First-principles data

| crystal | symmetry | functional | result |
|---|---|---|---|
| CoRhZnSn | F-43m | r²SCAN | Co–Sn nearest-neighbor distance 2.65 Å; Co–Zn nearest-neighbor distance 2.65 Å; Rh–Zn nearest-neighbor distance 2.65 Å |
| Mn2HfTe4 | C2/m | r2SCAN+rVV10 | root-mean-square displacement of Mn along one axis at 298 K 0.126 Å; root-mean-square displacement of Hf along one axis at 298 K 0.092 Å; root-mean-square displacement of Te along one axis at 298 K 0.100 Å |